Calculated properties

Ni9ZnSi2 (P4/mmm) was studied in PBEsol+DMFT, where its coefficient of the T-linear term in the electronic heat capacity equals 49.34 mJ/(mol K²). CsPuTeO6 (Imma) was studied in DFT-r2SCAN, where its entropy of lattice vibrations at 50 K equals 36.0 J/(mol K), its entropy of lattice vibrations at 100 K equals 81.9 J/(mol K), its entropy of lattice vibrations at 200 K equals 164.7 J/(mol K), its entropy of lattice vibrations at 298 K equals 230.4 J/(mol K), its entropy of lattice vibrations at 600 K equals 368.1 J/(mol K) and its entropy of lattice vibrations at 1000 K equals 477.9 J/(mol K). Ni4Pt (I4/m) was studied in DFT-r2SCAN, where its convex hull distance ΔE_hull equals 5 meV atom⁻¹, its cohesive energy equals 4.92 eV atom⁻¹, its DOS(EF) equals 1.11 per eV per atom, its unenhanced Sommerfeld coefficient γ equals 13.10 mJ/(mol K²), its theoretical density equals 12.3 g cm⁻³ and its formation energy per atom including spin-orbit coupling equals -0.065 eV atom⁻¹. Ta4Nb3 (R-3m) was studied in DFT-r2SCAN, where its convex hull distance ΔE_hull equals 11 meV atom⁻¹, its cohesive energy equals 7.30 eV atom⁻¹, its DOS(EF) equals 1.24 per eV per atom, its unenhanced Sommerfeld coefficient γ equals 20.51 mJ/(mol K²), its theoretical density equals 13.17 g cm⁻³ and its formation energy per atom including spin-orbit coupling equals 0.002 eV atom⁻¹.